optB86b-vdW run on InPS4 in I-4 finished: formation energy from the elements = -0.39 eV/atom
r²SCAN+rVV10 run on ZnIBr in Cc, no. 9 finished: formation energy from the elements = -0.83 eV/atom
rev-vdW-DF2 run on Al3TlP2S2 in Amm2, no. 38 finished: formation energy from the elements = -0.76 eV/atom
r²SCAN+rVV10 run on CoSe2Cl2 in P2/m, no. 10 finished: formation energy from the elements = -0.53 eV/atom
DFT-r2SCAN run on TiRu2Al in P4/mmm finished: formation energy from the elements = -0.83 eV/atom
HSE06+D3 run on ZrI2 in P6_3/mmc, no. 194 finished: formation energy from the elements = -1.06 eV/atom; vs experimental value: ZrI2 (phase not stated): formation enthalpy = -62 kcal/mol (298 K)
DFT-PBE run on LuRb2Cl5 in Fddd, no. 70 finished: formation energy from the elements = -2.14 eV/atom
DFT-r2SCAN run on GdW3CN5 in Cm, no. 8 finished: formation energy from the elements = -0.49 eV/atom